Computed values

Mg3Hg2Be5F20 in I41/a (gap: HSE06, wavelength: 589, thickness: 500) was studied in r2SCAN with independent particles and HSE06's gap, where absorption reaches 1 per μm (remark: by direct transitions alone, 0.47 eV above the indirect gap), where its E(α = 1 μm⁻¹) equals 6.45 eV. Within r2SCAN+U with independent particles and HSE06's gap, where absorption reaches 1 per μm, NbMoO₄ in P4̄2₁m (gap: HSE06, wavelength: 633, thickness: 200) (remark: by direct transitions alone, 0.04 eV above the indirect gap) is found to have an E(α = 1 μm⁻¹) of 1.70 eV. Within r2SCAN with independent particles and HSE06's gap, where absorption reaches 1 per μm, CaZr(BO3)2 in R-3 is found to have an E(α = 1 μm⁻¹) of 6.38 eV. Within r2SCAN with independent particles and HSE06's gap, where absorption reaches 1 per μm, MgBeSe2 in I-42d (remark: 0.59 eV above the gap) is found to have an E(α = 1 μm⁻¹) of 4.25 eV. Within r2SCAN with independent particles and HSE06's gap, where absorption reaches 1 per μm, LiBC in P63/mmc (gap: HSE06, wavelength: 589, thickness: 500) (remark: by direct transitions alone, 0.33 eV above the indirect gap) is found to have an E(α = 1 μm⁻¹) of 1.94 eV. α-MnMoO4-type chromium orthovanadate (gap: own, wavelength: 400, thickness: 500) was studied in r2SCAN+U with independent particles and r2SCAN+U's gap, where absorption reaches 1 per μm (remark: by direct transitions alone, 0.06 eV above the indirect gap), where its E(α = 1 μm⁻¹) equals 2.46 eV.